SOGGA11 run on Rh2AgGa3 (space group P4/mmm) (remark: doubtful: it relaxed to a cell whose proportions differ from the given one's by over 8%) finished: unit-cell volume (Z = 1) = 93.79 Å³
DFT-PBEsol run on Al₃Ga₂P₅ (space group Cm) finished: unit cell volume = 406.7 Å³, number of formula units Z = 2, volume per atom = 20.33 Å³
mBEEF run on SnMgLi₂Te₄ (space group P2/m) finished: unit cell volume = 210.2 Å³, number of atoms in the cell = 8
DFT (LDA) run on NiMnGe (space group P6₃/mmc) finished: volume of the unit cell (Z = 2) = 69.02 Å³
MACE-MPA-0 (machine-learned potential) run on rutile NbO2 (space group P42/mnm) finished: unit cell volume (Z = 2) = 73.36 Å³
HSE03+SOC run on Rb4SSe (space group P4/mmm) finished: unit cell volume = 249.1 Å³, number of formula units Z = 1
DFT-r2SCAN run on Ti₃Ge (space group Pm3̄n) finished: unit cell volume (Z = 2) = 127.8 Å³
r2SCAN+rVV10 run on GdAg14Cd6InSn6Te14Se14 (space group P1) finished: cell volume (Z = 1) = 1707 Å³
r2SCAN+rVV10 run on Sn₂TiO₄ (space group P4₂/mbc) finished: volume of the conventional unit cell (28 atoms) = 424.2 Å³, volume per atom = 15.15 Å³
revPBE+D3 run on ThMn12-type Be₁₂Ti finished: unit cell volume = 201.5 Å³, number of formula units Z = 2, volume per atom = 7.750 Å³
DFT-r2SCAN run on MgCu2GeSe4 (space group I-42m) finished: unit cell volume = 361.8 Å³, number of formula units Z = 2
DFT-r2SCAN run on Nb₇O₈ (space group Cmmm) finished: unit cell volume = 373.2 Å³, number of formula units Z = 2